DFT results

| formula | symmetry | system | method | frequency below which heat is carried in 100 nm grains (50%) [cm-1] | frequency below which heat is carried in 100 nm grains (90%) [cm-1] |
|---|---|---|---|---|---|
| CeCr(BO3)2 | R-3 | at 300 K | r2SCAN+U | 87 | 285 |
| InCrSbO6 | P42nm | at 600 K | r2SCAN+U | 97 | 225 |
| spinel zinc aluminum selenide | - | at 300 K | r²SCAN | 66 | 152 |
| ordered BaTe0.25S0.75 | Cmmm | at 300 K | r2SCAN+rVV10 | 46 | 100 |
| CrMoO3 | R-3 | at 600 K | r2SCAN+U | 109 | 244 |
| CuMg2InS4 | I-42m | at 300 K | r²SCAN | 56 | 135 |
| Y2ScAlO6 | P21/c | at 600 K | r²SCAN | 88 | 342 |
| Ba2CrWO6 | I4/mmm | at 600 K | r2SCAN+U | 85 | 345 |
| calcium zirconium sulfide | Pnma | at 600 K | r²SCAN | 68 | 202 |
| ordered In0.5Ga0.5N | I-42d | at 300 K | r²SCAN | 116 | 216 |
| Zn2GeSe4 | I-42m | at 300 K | r²SCAN | 47 | 87 |
| CdBeSe2 | Pna21 | at 600 K | r²SCAN | 39 | 146 |